Simulation summary

Formula; Symmetry; Method; Remark; Energy relative to the composition-weighted average of Si₂Se and Si₂S in their Cmcm forms [meV per atom]
triclinic ordered Si₂Se₀.₅S₀.₅; P-1; HSE06; doubtful: it includes the strain energy of another functional's geometry; -2.458